Within r²SCAN+SOC, Ba2Bi2O2Se3 (C2/m) (remark: The undoped crystal's own electrons and holes change the coefficient by 10 μV/K or more up to 10¹⁸ per cm³ at 900 K, and the second set's often at heavier doping and lower temperature too. Those values hang on the gap, and on giving electrons and holes the same relaxation time. r2SCAN usually makes a gap too narrow. HSE06 gives these bands a gap of 1.42 eV) is found to have a Seebeck coefficient α (undoped, direction of maximum σ, T = 600 K) of -505 μV/K, a Seebeck coefficient α (undoped, direction of maximum σ, T = 900 K) of -352 μV/K, a S (undoped, second-best conducting axis, 600 K) of 1060 μV/K, a S (undoped, second-best conducting axis, 900 K) of 790 μV/K, a Seebeck coefficient α without doping (third most conductive axis, T = 600 K) of 934 μV/K and a Seebeck coefficient α without doping (third most conductive axis, T = 900 K) of 714 μV/K.
Within r²SCAN+SOC, BaPd(PO4)2 (C2/m) (remark: The undoped crystal's own electrons and holes change the coefficient by 10 μV/K or more up to 10¹⁸ per cm³ at 900 K, and the second set's often at heavier doping and lower temperature too. Those values hang on the gap, and on giving electrons and holes the same relaxation time. r2SCAN usually makes a gap too narrow. HSE06 gives these bands a gap of 2.62 eV) is found to have a 600 K thermoelectric power (TEP) without doping of -312 μV/K and a 900 K thermoelectric power (TEP) without doping of -178 μV/K.